According to r²SCAN, Ag2Pt3 (R-3m, no. 166) has a theoretical density of 16.76 g/cm3, an energy above the lowest-energy combination of other phases of 22 meV atom⁻¹, a cohesive energy per atom of 4.60 eV atom⁻¹ and a density of states at the Fermi energy of 0.75 per eV per atom.
According to r²SCAN, SrCu2Sb2 (I4/mmm) has a Sr-site Vzz of 0.31 ×10²¹ V/m², a ηQ(Sr) of 0.00, a magnitude of CQ(Sr) of 2.32 MHz, a Sr NQR frequency ν_NQR (highest line) of 0.387 MHz, a Cu-site Vzz of -0.57 ×10²¹ V/m² and a ηQ(Cu) of 0.00.